With r²SCAN, we obtain for tetragonal Al₄GaPt₃Sr₂ [P4̄m2] a bulk modulus of 96 GPa. With r²SCAN, we obtain for orthorhombic B₇Sc₂W₅ [Cmcm] a bulk modulus of 290 GPa. Calculations on D03 Fe₃Ga [Fm3̄m] with rev-vdW-DF2 yield a bulk modulus of 186 GPa. With r²SCAN, we obtain for Sr2Pt6BAs [I4mm] a bulk modulus of 133 GPa. Calculations on tetragonal Al₄AuZn [I4₁/amd] with SevenNet-0 (machine-learned potential) yield a bulk modulus of 90 GPa. With GGA-PBEsol, we obtain for monoclinic CdHg₃SSeTe₂ [Cm] a bulk modulus of 47 GPa. With r²SCAN, we obtain for HfCoRuIn [F-43m] a bulk modulus of 161 GPa. With r²SCAN, we obtain for Pd4Au3Ge [I4/mmm] a bulk modulus of 164 GPa. With r²SCAN, we obtain for rhombohedral O₁₂Sb₅Y [R3̄m] a bulk modulus of 103 GPa. When Al2SiO5 (sillimanite, Pnma) is measured, the bulk modulus is 166.4 GPa (single crystal, Reuss average from single-crystal constants, Brillouin scattering). With r²SCAN, we obtain for Al2SiO5 [C2/m] a bulk modulus of 206 GPa. Calculations on trigonal BaMg₂P₂ [P3̄m1] with r²SCAN+rVV10 yield a bulk modulus of 56 GPa. Calculations on tetragonal CuPd₆Ta [P4/mmm] with r²SCAN yield a bulk modulus of 193 GPa. Calculations on rhombohedral Co₂MgSn₄ [R3̄m] with r²SCAN yield a bulk modulus of 83 GPa. Calculations on rhombohedral As₄Be₄Mg₃Se [R3̄m] with r²SCAN+rVV10 yield a bulk modulus of 80 GPa. Calculations on Mn3Al4Si2 [C2] with r²SCAN yield a bulk modulus of 91 GPa. With PET-OMat-S (machine-learned potential), we obtain for Fe6AlSi [P4/mmm] a bulk modulus of 150 GPa. Calculations on triclinic Al₃AsGa₃N₃P₂ [P1] (superlattice with 2/2 periodicity) with SevenNet-0 (machine-learned potential) yield a bulk modulus of 79 GPa. Calculations on tetragonal La₁₆Pd₁₅ReSb₃₂ [I4̄2m] with r²SCAN+rVV10 yield a bulk modulus of 72 GPa. Calculations on hexagonal CuGa₃Sn₂Y₃ [P6̄2m] with r²SCAN yield a bulk modulus of 73 GPa. Calculations on Zn2NiTa2O8 [C2/c] with r²SCAN+U yield a bulk modulus of 156 GPa. Calculations on orthorhombic Au₃PdY₄ [Pmm2] with r²SCAN yield a bulk modulus of 89 GPa. Calculations on orthorhombic Al₂BaSi₂ [Cmcm] with r²SCAN yield a bulk modulus of 60 GPa. With r²SCAN, we obtain for tetragonal Ge₂Ir [I4/mcm] a bulk modulus of 173 GPa. Calculations on tetragonal GaRu₄Sc₅ [P4/mmm] with r²SCAN yield a bulk modulus of 132 GPa.